Simulation summary

## Si3 Sn1 (Pmmn), -2.25% (010) biaxial strain
PET-OMat-S (machine-learned potential) results
frequency of the lowest Γ-point optical mode (negative values denote imaginary frequencies): 71.04 cm-1

## Cd8 S6 Se1 Te1 (Pm), in the unit cell of Hg8S6TeSe
Stillinger-Weber (force field) results
frequency of the lowest Γ-point optical mode (negative values denote imaginary frequencies): 78.30 cm-1

## Bi1 Br6 Mg1 Tl1 (P312)
HSE results
frequency of the lowest Γ-point optical mode (negative values denote imaginary frequencies): 24.16 cm-1

## Mo7 Ta1 (P4/mmm)
HSE results
frequency of the lowest Γ-point optical mode (negative values denote imaginary frequencies): 141.0 cm-1